Simulation summary

AlGaMgTe4 in I-4, No. 82; r²SCAN+rVV10; electron mass (in the ab plane) 0.40 m_e; electron mass (along c) 0.34 m_e
NiMn2 in Pnma, No. 62; DFT (r2SCAN); largest atomic moment 3.70 μB; magnetisation 0.00 T; size of the spin polarisation at Fermi level 0.00 %; lead of parallel spins over the best other order -59 meV per magnetic atom
Zr2NpK2S6 in C2/m, No. 12; r²SCAN+rVV10; electrons per atom (filled shells, S 3p) 4.7; band centre from the Fermi level (filled shells, S 3p) -4.05 eV
In2Ba3P4 in C2/c, No. 15; r²SCAN + SOC; undoped Seebeck coefficient (best conducting, 900 K) 414 μV/K; undoped Seebeck coefficient (second, 900 K) -422 μV/K; undoped Seebeck coefficient (third, 900 K) -75 μV/K
Heusler AlTiFe2; DFT (r2SCAN); density 6.26 g/cm³
1L-WS2 supported on TaN (100); r²SCAN+rVV10 with HSE06 band edges (remark: this method failed a lab check: a barrier's change between two contacts, against spectra); electron barrier 0.365 eV; hole barrier 1.70 eV
SnNi2Ca2 in Immm, No. 71; DFT (r2SCAN); formation energy -0.36 eV per atom
V4GaC2As in P-6m2; DFT (r2SCAN); absorption of a small sphere in water (400 to 700 nm) 13 μm²/μm³; absorption of a small sphere in water (700 to 1350 nm) 4.8 μm²/μm³
Tl2HgSnTe4 in I-42m; HSE06 + SOC; undoped Seebeck coefficient (300 K) -334 μV/K; undoped Seebeck coefficient (600 K) -214 μV/K; undoped Seebeck coefficient (900 K) -175 μV/K
kesterite SnBeCu2Se4, Cu-on-Be antisite (CuBe); r²SCAN with HSE06 band edges (remark: further charges may be stable); unpaired electrons (charge +1) 2; unpaired electrons (charge -1) 0.00
MgSrO2 in Pnma, No. 62; DFT (r2SCAN); volume 13.8 Å³ per atom
CaYNb2O7 in Imma; DFT (r2SCAN); calculated band gap 0.09 eV